Computed values

formula, space group, theory, upper edge of the occupied d band [eV]
orthorhombic CaAu2Al, "Pnma, #62", DFT (r2SCAN), -3.91